Calculated properties

Crystal, Symmetry, Case, Method, Remark, Result
Cu2InAlSe4, "I-42m, tetragonal", "Cu_{In}, Δμ at the growth limit of lowest defect ΔHf", r2SCAN with HSE06 band edges, -, formation energy with Fermi level at valence band top (charge 0) 0.73 eV; formation energy with Fermi level at valence band top (charge -2) 2.12 eV
C14H13N5O5, "P-1, triclinic", "V_{O}, 2i, frac. coords. 0.38 0.73 0.93, atomic μ fixed by the host's decomposition phases", r2SCAN+rVV10 with HSE06 band edges, "Its formation energy is below zero at every Fermi level, so either the crystal takes up this defect in bulk, or a competing phase that would limit it isn't listed", formation energy with Fermi level at valence band top (charge +1) -1.01 eV; formation energy with Fermi level at valence band top (charge 0) -0.80 eV; formation energy with Fermi level at valence band top (charge -1) 2.01 eV
rhombohedral gallium fluoride, -, "Li_{i}, Δμ at the growth limit of lowest defect ΔHf", r2SCAN with HSE06 band edges, further charges may be stable, formation energy with Fermi level at valence band top (charge +1) -5.54 eV
α-magnesium bismuthide, -, "V_{Bi}, Δμ at the growth limit of lowest defect ΔHf", r2SCAN+rVV10 with HSE06 band edges, further charges may be stable, formation energy with Fermi level at valence band top (charge +1) 1.20 eV; formation energy with Fermi level at valence band top (charge 0) 1.44 eV
MgZn4O5, "P3m1, trigonal", "Li_{Zn}, lattice site 1a (0 0 0.4), growth environment most favourable for its incorporation", r2SCAN with HSE06 band edges, further charges may be stable, formation energy with Fermi level at valence band top (charge -1) 2.00 eV
Ca3SeS2, "P-3m1, trigonal", "Se_{i}, Δμ at the growth limit of lowest defect ΔHf", r2SCAN with HSE06 band edges, -, formation energy with Fermi level at valence band top (charge +2) 1.59 eV; formation energy with Fermi level at valence band top (charge +1) 1.88 eV
double perovskite Sr2YSbO6, -, "Mn_{Sb}, Δμ at the growth limit of lowest defect ΔHf", r2SCAN with HSE06 band edges, -, formation energy with Fermi level at valence band top (charge -2) 7.26 eV; formation energy with Fermi level at valence band top (charge -3) 12.24 eV; formation energy with Fermi level at valence band top (charge -4) 18.15 eV
CaLu2O4, "Pnma, orthorhombic", "Pm_{Ca}, Δμ at the growth limit of lowest defect ΔHf", r2SCAN with HSE06 band edges, -, formation energy with Fermi level at valence band top (charge +1) -4.35 eV; formation energy with Fermi level at valence band top (charge -1) 5.51 eV
BaMgBiF, "P4/nmm, tetragonal", "C_{Bi}, Δμ at the growth limit of lowest defect ΔHf", r2SCAN+rVV10 with HSE06 band edges, -, formation energy with Fermi level at valence band top (charge +1) 2.87 eV; formation energy with Fermi level at valence band top (charge 0) 2.24 eV; formation energy with Fermi level at valence band top (charge -1) 2.93 eV
Mg4HgS5, "R3m, rhombohedral", "S_{i}, Δμ at the growth limit of lowest defect ΔHf", r2SCAN with HSE06 band edges, -, formation energy with Fermi level at valence band top (charge +2) 0.65 eV; formation energy with Fermi level at valence band top (charge +1) 1.32 eV; formation energy with Fermi level at valence band top (charge 0) 1.34 eV; formation energy with Fermi level at valence band top (charge -2) 6.12 eV
Ba(BF4)2 (barium tetrafluoroborate), "C2/m, monoclinic", "Na_{Ba}, Δμ at the growth limit of lowest defect ΔHf", r2SCAN with HSE06 band edges, further charges may be stable, formation energy with Fermi level at valence band top (charge 0) 0.45 eV; formation energy with Fermi level at valence band top (charge -1) 3.62 eV
Ga4Sb3As, I-42m, "Mn on Ga's site, in the growth that favours it most", r2SCAN+rVV10 with HSE06 band edges, -, formation energy with Fermi level at valence band top (charge -2) 2.79 eV
Al2Se3 (aluminum selenide), "Cc, monoclinic", "Si_{Al}, lattice site 4a (0.16 0.4 0.49), growth environment most favourable for its incorporation", r2SCAN with HSE06 band edges, -, formation energy with Fermi level at valence band top (charge +1) -0.29 eV; formation energy with Fermi level at valence band top (charge 0) 1.52 eV; formation energy with Fermi level at valence band top (charge -1) 3.07 eV
La3CuSiS7, P63, "La on Cu's site, in the growth that favours it most", r2SCAN with HSE06 band edges, further charges may be stable, formation energy with Fermi level at valence band top (charge +2) -0.67 eV
MgGaF5, "C2221, orthorhombic", "Ga_{Mg}, Δμ at the growth limit of lowest defect ΔHf", r2SCAN with HSE06 band edges, -, formation energy with Fermi level at valence band top (charge +1) -5.03 eV; formation energy with Fermi level at valence band top (charge 0) 2.01 eV; formation energy with Fermi level at valence band top (charge -1) 8.85 eV
AgNO3 (silver nitrate), "R3c, rhombohedral", "Ca_{Ag}, Δμ from equilibrium with the host's decomposition products", r2SCAN with HSE06 band edges, further charges may be stable, formation energy with Fermi level at valence band top (charge +1) -0.73 eV
Ag2B2SeS3, "C2, monoclinic", "H_{i}, Δμ at the growth limit of lowest defect ΔHf", r2SCAN with HSE06 band edges, -, formation energy with Fermi level at valence band top (charge +1) 0.62 eV; formation energy with Fermi level at valence band top (charge 0) 2.43 eV; formation energy with Fermi level at valence band top (charge -1) 2.65 eV
GaPSeS3, "P1, triclinic", "N_{S}, lattice site 1a (0.36 0.86 0.26), growth environment most favourable for its incorporation", r2SCAN with HSE06 band edges, further charges may be stable, formation energy with Fermi level at valence band top (charge +1) 2.94 eV; formation energy with Fermi level at valence band top (charge 0) 2.46 eV; formation energy with Fermi level at valence band top (charge -1) 3.38 eV
Cu2CdSnTe3S, Cm, "F on S's site, in the growth that favours it most", r2SCAN+rVV10 with HSE06 band edges, -, formation energy with Fermi level at valence band top (charge +1) 1.18 eV; formation energy with Fermi level at valence band top (charge 0) 1.82 eV; formation energy with Fermi level at valence band top (charge -1) 2.07 eV
3R-AgScO2, -, "Mn_{Sc}, Δμ from equilibrium with the host's decomposition products", r2SCAN with HSE06 band edges, -, formation energy with Fermi level at valence band top (charge -1) 3.13 eV
Al4CO4, Cmc21, "Mg on Al's site, site 4a at 0 0.06 0, in the growth that favours it most", r2SCAN with HSE06 band edges, further charges may be stable, formation energy with Fermi level at valence band top (charge +1) 3.02 eV; formation energy with Fermi level at valence band top (charge 0) 2.60 eV; formation energy with Fermi level at valence band top (charge -1) 5.21 eV
β-hafnium molybdate, "C2/c, monoclinic", "N_{O}, 8f position, fractional coordinates 0.13, 0.46, 0.66, synthesis conditions most favouring the defect", r2SCAN with HSE06 band edges, -, formation energy with Fermi level at valence band top (charge +3) -1.17 eV; formation energy with Fermi level at valence band top (charge +2) 0.20 eV; formation energy with Fermi level at valence band top (charge -1) 6.24 eV
ScTaO4, Pnc2, "O vacancy, site 4c at 0.19 0.21 0.29, in the growth that favours it most", r2SCAN with HSE06 band edges, further charges may be stable, formation energy with Fermi level at valence band top (charge +2) -5.58 eV; formation energy with Fermi level at valence band top (charge +1) -1.95 eV; formation energy with Fermi level at valence band top (charge 0) 2.31 eV
α-molybdenum(VI) oxide, "Pnma, orthorhombic", "O_{i}, Δμ from equilibrium with the host's decomposition products", r2SCAN+rVV10 with HSE06 band edges, -, formation energy with Fermi level at valence band top (charge +2) 0.34 eV; formation energy with Fermi level at valence band top (charge +1) 0.42 eV; formation energy with Fermi level at valence band top (charge 0) 2.16 eV; formation energy with Fermi level at valence band top (charge -1) 5.63 eV; formation energy with Fermi level at valence band top (charge -2) 7.78 eV